TaNb3P4 (space group C2) was studied in GGA-PBEsol, where its unit-cell volume equals 248.3 Å³, its number of atoms in the cell equals 16 and its volume per atom equals 15.52 Å³.